Simulation summary

Crystal  Symmetry  Functional  Remark  Result
Ba2BiCuS5  Cmc21  r2SCAN+rVV10  -  total magnetic moment 0.00 μB per formula unit
Zr2Ti2C3  C2/m  r2SCAN  -  net magnetisation per formula unit 0.00 μB
LaWN3  Pca21  HSE06  -  total magnetic moment 0.00 μB per formula unit
erbium copper germanide (Er2CuGe6)  Amm2  r2SCAN  4f moments left out  total magnetic moment 0.00 μB/formula unit
Pt3Ni7  C2/m  r2SCAN  -  total spin moment 6.95 μB/formula unit
VCrRu2 intermetallic  P4/mmm  PBEsol  another spin order may be lower  total spin moment 2.50 μB/formula unit
manganese nitride (Mn4N3)  I4/mmm  r2SCAN  -  total magnetic moment per formula unit 11.59 μB
Gd2B3C2  Cmmm  r2SCAN+SOC  other calculations of this phase find no net moment  net moment 14.29 μB/formula unit
GaAlGe2Si4Te2  R3m  r2SCAN+rVV10  -  net magnetisation 0.00 μB per formula unit
W2C (tungsten semicarbide)  P-31m  r2SCAN  -  total magnetic moment 0.00 μB per formula unit
rubidium barium aluminum fluoride (RbBaAlF6)  P3m1  r2SCAN+rVV10  -  total spin moment 0.00 μB per formula unit
In3PS2  P3m1  r2SCAN+rVV10  -  total spin moment 0.00 μB per formula unit